First-principles data

When Pd4Cd3Al (space group I4/mmm) is calculated with r2SCAN, the volume of the conventional unit cell is 260.4 Å³ and the number of formula units Z is 2.

We ran PBEsol on Ni5PdCo6 (space group Immm, orthorhombic) and found that its volume of the unit cell (24 atoms) is 258.7 Å³.

We ran TM on Au2MoMg (space group P4/mmm, tetragonal) and found that its unit cell volume is 65.66 Å³ and its number of formula units Z is 1.

When MoUB4 (space group Cmmm, orthorhombic) is calculated with r2SCAN, the unit cell volume is 253.7 Å³ and the number of formula units Z is 4.

When SnAg2Te3 (space group Cmc21, orthorhombic) is calculated with r2SCAN, the cell volume is 808.1 Å³, the number of atoms in the cell is 24 and the volume per atom is 33.67 Å³.

When RuSi (ruthenium monosilicide) (space group Pnma, orthorhombic) is calculated with HSE06, the cell volume is 105.7 Å³, the number of formula units Z is 4 and the volume per atom is 13.21 Å³.

We ran r2SCAN on Zn6Fe (space group Fm-3m, cubic) and found that its unit cell volume (28 atoms) is 406.0 Å³.

We ran rev-vdW-DF2 on InGe2Te4 (space group R-3m, rhombohedral) and found that its conventional cell volume (hexagonal axes) is 610.1 Å³ and its number of atoms in the cell is 21.

When Ge2InSbTe5 (space group Cm, monoclinic) is calculated with SevenNet-0 (machine-learned potential), the volume of the conventional unit cell (Z = 2) is 580.4 Å³.

We ran PET-OMat-S (machine-learned potential) on Ti2CuAl3 (space group Pm) and found that its cell volume is 93.65 Å³ and its number of formula units Z is 1.

We ran rev-vdW-DF2 on CoSbS3 (space group C2/m, monoclinic) and found that its cell volume (Z = 4) is 396.0 Å³.

We ran r2SCAN+U+rVV10 on MoV2O7 (space group P21, monoclinic) and found that its conventional cell volume is 848.0 Å³, its number of atoms in the cell is 80 and its volume per atom is 10.60 Å³.

When Nb2TaC3 (space group Immm, orthorhombic) is calculated with PBE, the unit cell volume is 135.0 Å³ and the number of formula units Z is 2.

When Lu3O4Br (space group P4/mmm) is calculated with HSE06, the unit cell volume (8 atoms) is 132.9 Å³.

When Cr3Mn3In2 (space group P4mm) is calculated with r2SCAN, the unit cell volume (Z = 1) is 132.6 Å³.

We ran r2SCAN+rVV10 on Tl3TeCl (space group C2/m, monoclinic) and found that its volume of the conventional unit cell is 656.4 Å³ and its number of formula units Z is 4.

When TlKS3 (space group Cmc21, orthorhombic) is calculated with r2SCAN+rVV10, the unit cell volume is 519.8 Å³ and the number of atoms in the cell is 20.

We ran r2SCAN+rVV10 on GaBiO2 (space group Ibam, orthorhombic) and found that its unit-cell volume (Z = 24) is 1761 Å³.

When V3AlC2N2 (space group P-6m2, hexagonal) is calculated with PBEsol, the unit cell volume is 71.29 Å³ and the number of atoms in the cell is 8.

We ran PBE+D3(BJ) on Hf2SSe3 (space group P3m1) and found that its volume of the conventional unit cell is 282.2 Å³ and its number of formula units Z is 2.

When In6PBi2Sb3 (space group Cm) is calculated with vdW-DF-cx, the unit-cell volume is 838.0 Å³ and the number of atoms in the cell is 24.

When Ba3GeSe5 (space group Pnma, orthorhombic) is calculated with r2SCAN+rVV10, the conventional cell volume (Z = 4) is 1108 Å³.

When AgZrF6 (space group P-1) is calculated with r2SCAN, the cell volume V is 123.4 Å³, the number of formula units Z is 1 and the volume per atom is 15.43 Å³.

When Na2O (space group Fm-3m) is calculated with PBEsol, the volume of the unit cell is 169.0 Å³ and the number of formula units Z is 4.

When InTaRu2 (space group Fm-3m, cubic) is calculated with r2SCAN, the volume of the unit cell (Z = 4) is 253.6 Å³ and the volume per atom is 15.85 Å³.

We ran PBEsol on GaHf4AsN2 (space group P-6m2, hexagonal) and found that its cell volume (8 atoms) is 120.4 Å³ and its volume per atom is 15.05 Å³.

We ran PBEsol on Ga2In3P4As (space group Imm2, orthorhombic) and found that its volume of the unit cell is 474.1 Å³ and its number of formula units Z is 2.

When SiGe (space group P3m1, trigonal) is calculated with SevenNet-l3i5 (machine-learned potential), the unit-cell volume is 132.1 Å³ and the number of atoms in the cell is 6.

When VCa3O4F (space group I4/mcm, tetragonal) is calculated with PBE+U, the unit cell volume (36 atoms) is 473.4 Å³.

We ran r2SCAN on InAcSb2 (space group Cmcm, orthorhombic) and found that its volume of the conventional unit cell (Z = 4) is 538.2 Å³.

When Rh6MnCuGa8 (space group I4/mmm) is calculated with MACE-MPA-0 (machine-learned potential), the unit cell volume (Z = 2) is 447.5 Å³.

We ran r2SCAN+U on Mn2LaKO6 (space group Fm-3m, cubic) and found that its volume of the conventional unit cell is 436.8 Å³ and its number of atoms in the cell is 40.